DFT results

monoclinic potassium indium gallium oxide K3In2GaO6 [No. 12] by DFT (r2SCAN) -> lowest q = 0 optical phonon frequency ν_opt (minus sign if imaginary) 113.9 cm⁻¹
hexagonal zirconium tantalum phosphide ZrTaP [No. 189] by DFT-PBEsol -> lowest q = 0 optical phonon frequency ν_opt (minus sign if imaginary) 93.55 cm⁻¹
hexagonal intermetallic Y3Pt2CuAl3 [No. 189] by MACE-MPA-0 (machine-learned potential) -> lowest q = 0 optical phonon frequency ν_opt (minus sign if imaginary) 73.52 cm⁻¹
tetragonal intermetallic HfPtAg [No. 107] by MACE-MPA-0 (machine-learned potential) -> lowest q = 0 optical phonon frequency ν_opt (minus sign if imaginary) 107.4 cm⁻¹
B2 CoTi, +2% isotropic strain within the (110) plane by PET-OMat-S (machine-learned potential) -> lowest q = 0 optical phonon frequency ν_opt (minus sign if imaginary) 198.8 cm⁻¹
monoclinic strontium calcium chloride Sr2CaCl6 [No. 12] by DFT-PBEsol -> lowest q = 0 optical phonon frequency ν_opt (minus sign if imaginary) 46.57 cm⁻¹, threshold energy for strong absorption (10 per micrometer) 5.752 eV, optical reflectivity at a wavelength of 589 nm 9.234 %, refractive index at 589 nm 1.873, optical extinction coefficient at a wavelength of 589 nm 0.000, refractive index at 193 nm 2.519
tetragonal intermetallic MgPtPd2 [No. 123], +1% isotropic strain within the (001) plane by vdW-DF-cx -> lowest q = 0 optical phonon frequency ν_opt (minus sign if imaginary) 123.3 cm⁻¹
orthorhombic Hf6TeSe3 [No. 38], with the lattice vectors of Ti6TeSe3 by rVV10 -> lowest q = 0 optical phonon frequency ν_opt (minus sign if imaginary) 78.74 cm⁻¹
tetragonal intermetallic MgSc2Ni [No. 123] by MACE-MPA-0 (machine-learned potential) -> lowest q = 0 optical phonon frequency ν_opt (minus sign if imaginary) 110.7 cm⁻¹
tetragonal intermetallic Ta2Pd [No. 139] by BEEF-vdW -> lowest q = 0 optical phonon frequency ν_opt (minus sign if imaginary) 89.50 cm⁻¹
La2RuCuZn4 [Amm2] by PET-MAD-S 1.6 (machine-learned potential) -> lowest q = 0 optical phonon frequency ν_opt (minus sign if imaginary) 62.27 cm⁻¹
orthorhombic intermetallic Nb5Sn [No. 65] by DFT-PBEsol -> lowest q = 0 optical phonon frequency ν_opt (minus sign if imaginary) 89.27 cm⁻¹, electron-phonon coupling strength λ 0.658, electron mean free path (EMFP) at 300 K 3.083 nm